Ta5Se2 in I4/mmm, No. 139 / DFT-r2SCAN / ratio of the second-greatest to the greatest of the three principal plasma energies 1 / share of sunlight that a flat surface absorbs 47 % / transmittance of daylight through a film 10 nm thick 27 % / plasmonic quality −ε1/ε2 at 633 nm 0.00 / reflectance at 633 nm 51 % / contrast of the reflectance between polarisations at 633 nm 6 points
TaV4H4 in I4/m, No. 87 / r2SCAN+rVV10 / ratio of the second-greatest to the greatest of the three principal plasma energies 0.91 / share of sunlight that a flat surface absorbs 41 % / transmittance of daylight through a film 10 nm thick 18 % / plasmonic quality −ε1/ε2 at 633 nm 0.00 / reflectance at 633 nm 55 % / contrast of the reflectance between polarisations at 633 nm 2 points